At the r²SCAN level, tetragonal niobium monosulfide (I41md) shows a formation energy of -1.08 eV/atom.
According to r²SCAN, cubic sodium oxide (Fm-3m) (at 7.5 GPa) has a calculated smallest direct gap of 3.071 eV.
At the GGA-PBEsol level, B3 zinc oxide (at 3 GPa) shows a hole mass (harmonic mean over directions) of 0.360 m_e, a shear modulus (Hill average) of 36.16 GPa, a Young's modulus (Hill average) of 100.9 GPa, an elastic constant C11 of 182.6 GPa and an elastic constant C12 of 148.9 GPa. In experiments on ZnO (P63mc) at ambient pressure, the shear modulus is 44.2 GPa and the Young's modulus is 123 GPa. In experiments on ZnO (wurtzite, P63mc) at ambient pressure, the hole mass is 0.59 m_e (single value).
At the r²SCAN+rVV10 level, hexagonal NbInS2 (P-6m2) shows a density of 5.72 g/cm³, an energy above competing phases of 41 meV/atom, a cohesive energy of 4.91 eV/atom and a states at Fermi level of 0.47 per eV per atom.